formula; space group; functional; result
LiNSr; P4₂/mmc; r2SCAN+rVV10; "volume of the conventional unit cell (6 atoms) 107.0 Å³; volume per atom 17.84 Å³"
O₄SiTi; P-3m1; GGA-PBE; volume of the conventional unit cell (12 atoms) 246.9 Å³
Pt; R-3m; r²SCAN; "volume of the conventional unit cell (hexagonal axes, 9 atoms) 138.3 Å³; volume per atom 15.37 Å³"
Ni₇Ru₃; C2/m; r²SCAN; volume of the conventional unit cell (20 atoms) 234.6 Å³
CoGeTi; P6₃/mmc; HSE; volume of the conventional unit cell (Z = 2) 78.01 Å³
rock-salt LaSe; -; GGA-PBEsol; "volume of the conventional unit cell 218.1 Å³; number of atoms in the cell 8; volume per atom 27.26 Å³"
AlAsCaO₅; C2/c; r2SCAN+rVV10; "volume of the conventional unit cell (32 atoms) 358.1 Å³; volume per atom 11.19 Å³"
Sn2Pb3Se6; C2; r2SCAN+SOC; volume of the conventional unit cell (Z = 2) 668.0 Å³
F₄MnNa; C2/m; HSE; "volume of the conventional unit cell 159.5 Å³; number of atoms in the cell 12"
Ti3Ta3C2N4; P3m1; HSE; volume of the conventional unit cell (12 atoms) 121.7 Å³
antifluorite Rb₂S; Fm-3m; r2SCAN+rVV10; "volume of the conventional unit cell (Z = 4) 459.6 Å³; volume per atom 38.30 Å³"
AgCdCuGeSe₄; I-4; AM05+U; "volume of the conventional unit cell 389.3 Å³; number of atoms in the cell 16"
Pa₂Rb₃Se₆U; C2/m; r2SCAN+rVV10; "volume of the conventional unit cell 734.9 Å³; number of atoms in the cell 24"
GaIn₂PSb₂; P3m1; GGA-PBEsol; "volume of the conventional unit cell 176.8 Å³; number of atoms in the cell 6; volume per atom 29.47 Å³"
Ca₂SnZn; Fm-3m; r2SCAN+SOC; "volume of the conventional unit cell 427.2 Å³; number of formula units Z 4"
CaLi₂Mo₂N₄; R-3m; r²SCAN; "volume of the conventional unit cell (hexagonal axes) 264.9 Å³; number of atoms in the cell 27"
BaPbNb2O6; I4/mmm; GGA-PBEsol; volume of the conventional unit cell (Z = 2) 266.5 Å³
Ca₂PbSe₄Sn; Imm2; r2SCAN+rVV10; volume of the conventional unit cell (32 atoms) 865.0 Å³
LaYCu2O4; P2/m; DFT-LDA; "volume of the conventional unit cell 127.6 Å³; number of formula units Z 1"
gamma-Ag₃IS; -; r2SCAN+D4; "volume of the conventional unit cell (hexagonal axes, 15 atoms) 347.2 Å³; volume per atom 23.15 Å³"
Ag7Cu2; C2/m; PET-MAD-S 1.6 (machine-learned potential); volume of the conventional unit cell (18 atoms) 289.3 Å³
Cu₂MgTi; P4/nmm; r²SCAN; "volume of the conventional unit cell 117.8 Å³; number of atoms in the cell 8"
Al₂B₆Nb; P6/mmm; GGA-PBEsol; "volume of the conventional unit cell (9 atoms) 78.03 Å³; volume per atom 8.670 Å³"
HfZrPd2; Amm2; r²SCAN; "volume of the conventional unit cell 149.9 Å³; number of formula units Z 2"
BaGaSb₃Sn; P2₁/m; PET-OMat-S (machine-learned potential); "volume of the conventional unit cell 407.3 Å³; number of atoms in the cell 12"
BaPdSn₂; Cmcm; r²SCAN; "volume of the conventional unit cell 449.6 Å³; number of atoms in the cell 16"
Ba₃In₂O₃Se₃; Imm2; GGA-PBEsol; volume of the conventional unit cell (22 atoms) 545.4 Å³
AgIn₂ZnZr₂; P-6m2; GGA-PBEsol; "volume of the conventional unit cell 116.9 Å³; number of atoms in the cell 6; volume per atom 19.48 Å³"
N₂TiZr; C2/m; r²SCAN; "volume of the conventional unit cell 87.38 Å³; number of formula units Z 2"
Bi₂Te₃; C2/c; GGA-PBEsol; volume of the conventional unit cell (Z = 4) 661.2 Å³
Al₄Cu₇Zr₄; I-42m; r²SCAN; "volume of the conventional unit cell 465.0 Å³; number of atoms in the cell 30"
C₁₀H₁₀Li₂O₈S₂; P2₁/c; r2SCAN+rVV10; "volume of the conventional unit cell (Z = 2) 645.1 Å³; volume per atom 10.08 Å³"